First-principles data

Within r2SCAN meta-GGA, Zr3Zn2In in P4/mmm is found to have a ħω_p (intraband, unscreened) of 3.43 eV, a minimum Drude plasma frequency over polarization directions of 2.83 eV, a lowest plasmon excitation energy of 14.59 eV, a solar absorptivity of the opaque material of 44 %, a T_lum (film thickness 10 nm) of 27 % and a hyperbolic bandwidth of 0.00 eV. Al2S3 in Cc was studied in r2SCAN meta-GGA (remark: without LO-TO splitting), where its ω_max(Γ) equals 504 cm^-1. Within r2SCAN meta-GGA, Pd2Te in Pnma is found to have a reflectance at a wavelength of 450 nm of 45 %, a reflectance at a wavelength of 550 nm of 48 %, a reflectance at a wavelength of 633 nm of 55 % and a reflectance at a wavelength of 650 nm of 57 %. NbV2W2 in R-3m was studied in r2SCAN meta-GGA, where its 400–700 nm absorption cross section per volume of a sphere in water in the small-particle limit equals 12 μm²/μm³ and its 700–1350 nm absorption cross section per volume of a sphere in water in the small-particle limit equals 4.1 μm²/μm³.